Simulation summary

formula & symmetry & method & result \\
\hline
Li2FeI4 & P-42m & r2SCAN+U+rVV10 & average spin moment per Fe atom including induced moments 4 μ_B \\
MnAlF$_5$ & Cmcm, orthorhombic & r2SCAN+U & average spin moment per Mn atom including induced moments 5 μ_B \\
CoGe$_{13}$Si$_{17}$P & P1, triclinic & r2SCAN & average spin moment per Co atom including induced moments 1.72 μ_B \\
Sr3Fe2O7 & I4/mmm & r2SCAN & average spin moment per Fe atom including induced moments 3.95 μ_B \\
RbEuBr$_3$ & I4/mcm, tetragonal & r2SCAN+U & average spin moment per Eu atom including induced moments 6.96 μ_B \\
Mg$_2$CrWO$_6$ & P2$_1$/c, monoclinic & r2SCAN+U & average spin moment per Cr atom including induced moments 3 μ_B; average spin moment per W atom including induced moments 1 μ_B \\
Ba$_2$MnO$_4$ & Pnma, orthorhombic & r2SCAN+U & average spin moment per Mn atom including induced moments 3 μ_B \\
Mg$_2$Mn$_3$O$_8$ & R3m, rhombohedral & r2SCAN+U & average spin moment per Mn atom including induced moments 3 μ_B \\
EuHBr & P4/nmm, tetragonal & r2SCAN+U & average spin moment per Eu atom including induced moments 6.99 μ_B \\
RbCdVCl$_6$ & C2, monoclinic & r2SCAN+U+rVV10 & average spin moment per V atom including induced moments 2 μ_B \\
PdRhF6 & P21/c & r2SCAN & average spin moment per Pd atom including induced moments 1 μ_B \\
BaAgSn & P6$_3$/mmc, hexagonal & r2SCAN & average spin moment per Sn atom including induced moments 0.25 μ_B \\